Calculated properties

When Ba2ThPd3 in Immm is calculated with r2SCAN meta-GGA, the area-averaged γ of the equilibrium crystal shape (ECS) is 0.44 J m-2, the proportion of the equilibrium particle surface occupied by the dominant facet type is 50 %, the degree of flatness of the equilibrium particle shape is 2.28, the elongation of the equilibrium morphology is 1.05, the sphericity of the Wulff shape is 0.81 and the formation energy at a particle size of 5 nm is -0.509 eV atom⁻¹. We ran r²SCAN+D4 on Bi4GeTe4 in P-3m1 and found that its area-averaged γ of the equilibrium crystal shape (ECS) is 0.30 J m-2, its proportion of the equilibrium particle surface occupied by the dominant facet type is 52 %, its degree of flatness of the equilibrium particle shape is 2.38, its elongation of the equilibrium morphology is 1, its sphericity of the Wulff shape is 0.80 and its formation energy at a particle size of 5 nm is -0.053 eV atom⁻¹.